Calculated properties

[r²SCAN] Au2RuSc3 [P4/mmm]: resistivity–mean free path product along the worst axis = 12.3 ×10⁻¹⁶ Ω m²
[r²SCAN] NpLaBaO6 [P-31c]: size of the O NMR quadrupolar coupling CQ = 1.76 MHz, position of the highest-frequency peak in the oxygen NQR spectrum = 0.518 MHz
[r²SCAN] Bi2MgPtO6 [P21/c]: incompressibility = 103 GPa
[r2SCAN+rVV10] monoclinic ZrTe3(10-1)/h-YInO3(11-20) junction (remark: this method failed a lab check: work of separation): interfacial work of separation = 0.73 J/m2
[HSE06+D3] Ta4AlC3 [P63/mmc]: ΔEf = -0.73 eV/atom
[r2SCAN+rVV10] SnZnO2 [Cmc21]: ΔEf = -1.49 eV/atom
[r²SCAN] cubic Laves phase Al2Er, (110) surface, top layer a half-occupied layer of Al, then ErAl: outward relaxation of surface Al atoms relative to the slab center = -0.17 angstrom
[r²SCAN] InFeMg3N4 [P63mc]: density = 4.27 g/cc, signed distance to the hull of all other phases (positive above) = 57 meV per atom, cohesive energy of the solid = 4.00 eV/atom